Computed values

Crystal & Symmetry & Method & Result \\
\hline
NbPd₂Pt₉ & P4/mmm & DFT (r2SCAN) & mean Bader atomic volume of niobium 11.2 Å³; mean Bader atomic volume of palladium 13.8 Å³; mean Bader atomic volume of platinum 16.1 Å³ \\
MgHfNi₂ & P4/mmm & DFT (r2SCAN) & mean Bader atomic volume of magnesium 6.0 Å³; mean Bader atomic volume of hafnium 13.6 Å³; mean Bader atomic volume of nickel 20.6 Å³ \\
Hf3NiPd2Ga3 & P-6 & DFT (r2SCAN) & mean Bader atomic volume of hafnium 14.0 Å³; mean Bader atomic volume of nickel 16.9 Å³; mean Bader atomic volume of palladium 20.3 Å³; mean Bader atomic volume of gallium 16.1 Å³ \\
C19H10AuClF4NPS & P-1 & r²SCAN+rVV10 & mean Bader atomic volume of chlorine 33.6 Å³; mean Bader atomic volume of fluorine 15.6 Å³ \\